Calculated properties

According to r2SCAN+U, CoCrGeO6 in P42nm has an absolute value of the nuclear quadrupole coupling constant of chromium of 23.1 MHz, a highest Cr NQR frequency of 13.0 MHz, an EFG tensor eigenvalue V_zz for Ge of -2.09 ×10²¹ V/m², an asymmetry parameter η of the Ge EFG tensor of 0.78, an absolute value of the nuclear quadrupole coupling constant of germanium of 9.91 MHz and a highest Ge NQR frequency of 1.57 MHz.

According to r2SCAN+rVV10, ordered Cs2KSb0.5As0.5 in P-6m2 has an absolute value of the nuclear quadrupole coupling constant of arsenic of 8.18 MHz and a highest As NQR frequency of 4.09 MHz.